Simulation summary

Q: What does r2SCAN+rVV10 give for C16H18N4S2 (space group P21/c, no. 14)?
A: The electron effective mass m* is 11.00 m0.

Task: estimate the HSE06 result for C14H18N12O8Zn (space group P-1, no. 2).
Answer: theoretical energy band gap 4.08 eV

Q: What does r²SCAN give for Al4 Ba1 Ca1 O8 (space group Imm2, no. 44)?
A: The αe is 2.68, the Eb (electron polaron) is 147 meV, the polaron mass for electrons is 0.72 m0, the Fröhlich electron-phonon coupling parameter for holes is 11.5 and the mean longitudinal optical phonon energy is 53 meV.

Task: estimate the HSE06 with spin–orbit coupling result for holes in Au2 Mg1 O4 (space group I41/a, no. 88).
Answer: maximum S²σ/τ at 300 K 52 ×10¹⁰ W/(m K² s), maximum S²σ/τ at 600 K 89 ×10¹⁰ W/(m K² s) and maximum S²σ/τ at 900 K 110 ×10¹⁰ W/(m K² s)